Calculated properties

At the r²SCAN level, Zn<sub>Al</sub> in Pd<sub>2</sub>Au<sub>2</sub>Al [I4/mmm, #139] (1-in-5 replacement) shows an average DOS within approximately ±0.4 eV of the Fermi level of 0.273 states/eV per atom.